Simulation summary

compound; symmetry; functional; remark; total spin moment per formula unit [μB]
K2ReI6; Fm-3m, No. 225; r2SCAN; not the ground state; 3.00
LaScZn; P4/nmm, No. 129; r2SCAN; -; 0.00
Rh8Zn5B4; Cmmm; r2SCAN; -; 0.00
CoInTeO5; P21, No. 4; r²SCAN+U+rVV10; -; 0.00
Li4SeO5; I4/m, No. 87; r2SCAN; -; 0.00
PdHf6Mo11O48; Cm, No. 8; r²SCAN+rVV10; -; 0.00
ZrOTe; P4/nmm, No. 129; r²SCAN+D4; -; 0.00
Cd31Be8IrTe40; P1, No. 1; r²SCAN+rVV10; -; 0.00
MgIr2CoC; P4/mmm, No. 123; HSE06; another spin order may be lower; 1.98
C4H4CoN2O6V2; C2/c, No. 15; r²SCAN+rVV10; -; 0.00
Ti3Os2SnO; Fd-3m, No. 227; r2SCAN; -; 0.00
Th(CO3)2; C2/c, No. 15; r²SCAN+rVV10; -; 0.00
PdNi2Ga; P4/mmm, No. 123; HISS; doubtful: the cell isn't fully relaxed; 1.99
KWF7; Fmm2, No. 42; r2SCAN; -; 0.00
Mg2MnHf3Ir6; Immm, No. 71; PBEsol; another spin order may be lower; 4.88
CsMnFeCl6; P-31c; PBEsol; not the ground state; 9.30
VO2; Pnma, No. 62; PBE+D2; -; 1.00
CaCuP2O7; P21/c, No. 14; r²SCANh; in its own antiferromagnetic order; 0.00
CrCl3; Pm-3m; LDA+SOC; other calculations of this phase find no net moment; 3.04
Ti2PbB2; P-6m2; PBEsol; -; 0.00
YMn12C6; R-3m, No. 166; r2SCAN; -; 0.00
ScIrSi2; Pnma, No. 62; r2SCAN; -; 0.00
La2Co3AgSi4; C222; r2SCAN; another spin order may be lower; 3.29
L12 PtNi3; Pm-3m, No. 221; r²SCAN+rVV10; -; 2.70